Computed values

## YAm₄N₅ (I4/m, #87)
DFT-HSE06 results
calculated gap of one spin: 1.87 eV

## CaYNbVO₆ (Pc, #7)
r2SCAN+U results
magnetic moment: 0.0 μB per atom